DFT results

Calculations on Bi2 S1 Zr8 (space group C2/m) with r²SCAN yield a bandgap calculated with spin–orbit coupling (SOC) of 0.00 eV.
Calculations on amorphous Si60Al40 oxide with r2SCAN+rVV10 (remark: a learned potential made the glass; this method failed its lab check; its conductivities tend to be low) yield an AF thermal conductivity at 100 K of 0.435 W m-1 K-1, an AF thermal conductivity at 150 K of 0.623 W m-1 K-1, an AF thermal conductivity at 200 K of 0.758 W m-1 K-1, an AF thermal conductivity at 250 K of 0.857 W m-1 K-1, an AF thermal conductivity at 400 K of 1.03 W m-1 K-1 and an AF thermal conductivity at 500 K of 1.09 W m-1 K-1.
With r2SCAN+rVV10, we obtain for Ba2 Hg1 S3 (space group Pnma) a b-axis electron effective mass of 0.23 m₀, a me*[100] of 0.39 m₀ and a c-axis electron effective mass of 0.54 m₀.
Calculations on tetragonal Sn(100) on a cubic GaN(110) substrate with r2SCAN+rVV10 (remark: this method failed a lab check: work of separation) yield a W_sep of 1.16 J m⁻².
With r2SCAN+rVV10 with HSE06 band edges, we obtain for Fm-3m Na2O(111) on R-3m RbHoO2(10-14) (remark: 4f levels left out) a ΔEv (Na2O relative to RbHoO2) of 0.178 eV and a ΔEc (Na2O relative to RbHoO2) of -1.29 eV.
Calculations on α-TiNI with rev-vdW-DF2 yield a density ρ of 5.01 g/cc and a decomposition energy (negative if stable) of 30 meV/atom.
With r²SCAN, we obtain for Mg1 Zn2 Zr1 (space group P4/mmm) a 400–700 nm absorption cross section per volume of a sphere in water in the small-particle limit of 18 μm²/μm³ and a 700–1350 nm absorption cross section per volume of a sphere in water in the small-particle limit of 6.1 μm²/μm³.
Calculations on Ba2BiSnS5 (space group Cmc21) with r2SCAN+rVV10 yield an E_form of -1.4 eV per atom.
Calculations on La1 Ni1 Rh2 Sc2 Sn3 (space group Amm2) with r²SCAN yield an average net Bader charge per La atom of 1.31 e, an average net Bader charge per Sc atom of 1.58 e, an average net Bader charge per Ni atom of -0.76 e, an average net Bader charge per Rh atom of -1.43 e and an average net Bader charge per Sn atom of -0.29 e.
Calculations on Ir1 V9 (space group C2/m) with r²SCAN yield a reflectance at a wavelength of 450 nm of 53 %, a reflectance at a wavelength of 550 nm of 57 %, a reflectance at a wavelength of 633 nm of 60 % and a reflectance at a wavelength of 650 nm of 60 %.
With HSE, we obtain for Au4CuGa2 (space group Pbam) (remark: doubtful: it includes the strain energy of another functional's geometry) an E_form of -0.1 eV per atom.
With r2SCAN+rVV10, we obtain for F2 Rb1 Tl1 (space group Pmmn) (2/2 SL) a mean Rb–neighbor distance (5 nearest neighbors) of 2.719 Å.
Calculations on HfSSe on MoTeS with r2SCAN+rVV10 yield an interlayer binding energy per unit area of 15.7 meV/Å², an interlayer distance of 3.37 Å and an interfacial dipole step ΔV of -0.0258 eV.
Calculations on the (001) surface of Au8Cu (space group I4/mmm) (3.9 Å film) with HSE yield an E_vac − EF of 5.0 eV.
Calculations on amorphous C40Si31H29 at 1.736 g/cm³ with r2SCAN+rVV10 (remark: a learned potential made the glass) yield an amorphous limit of thermal conductivity (Cahill–Pohl) at 300 K of 1.3 W m-1 K-1, a Cahill–Pohl κ_min(T → ∞) of 1.6 W m-1 K-1, a longitudinal wave velocity of 7.28 km s⁻¹ and a transverse speed of sound of 4.55 km s⁻¹.
Calculations on Cl on O's site in Y4Ga2O9 (space group P21/c) (site 4e at 0.19 0.01 0.61) with r2SCAN with HSE06 band edges yield a trap level Et − Ev (+/-) of 4.21 eV and a trap depth Ec − Et (+/-) of 1.12 eV.
With r²SCAN, we obtain for Ni4 P2 Yb1 (space group P42/mnm) a L* of 77, an a* coordinate in CIELAB color space of 0.00, a CIELAB b* of 6 and a C* of 6.
Calculations on CaMg4Zn2 (space group Cmmm) with r²SCAN yield an elastic tensor component C11 of 45.8 GPa, an elastic tensor component C12 of 34.8 GPa, an elastic tensor component C13 of 40.6 GPa, an elastic tensor component C22 of 65.3 GPa, an elastic tensor component C23 of 35.2 GPa and an elastic tensor component C33 of 49.7 GPa.
Calculations on O3 Pd1 Sr1 (space group Pnma) with HSE yield a theoretical smallest direct gap of 1.29 eV and a bandgap calculated with spin–orbit coupling (SOC) of 1.28 eV.
With r2SCAN+U, we obtain for Cl5 Na2 Pu1 (space group Cmcm) a size of the spin moment per plutonium atom with spin-orbit interaction included of 4.53 μ_B and a total spin magnetic moment with spin-orbit coupling of 4.85 μB per formula unit.
With r2SCAN with HSE06 band edges, we obtain for a Sb substitutional on Te (Sb_Te) in In2 O6 Te1 (space group P321) (Wyck. 1a, frac. coords. 0 0 0, most defect-favoring growth limit) (remark: further charges may be stable) an energy of defect formation with the Fermi level at the gap centre of 1.49 eV.
Calculations on Ti4 W1 (space group I4/m) with EAM (force field) (remark: without LO-TO splitting) yield an ω_max(Γ) of 302 cm⁻¹.
With r²SCAN, we obtain for Cd1 Li1 Na1 O2 (space group P3m1) (+3% biaxial (11-20) strain at constant perpendicular cell length) a strain energy of 10.41 meV/atom and a mean biaxial stress (tension positive) of 4.200 GPa.
Calculations on Sc2MoTc3 (space group P63/mmc) with r2SCAN with the coupling to phonons yield a γ (r2SCAN) of 17.10 mJ/(mol K²).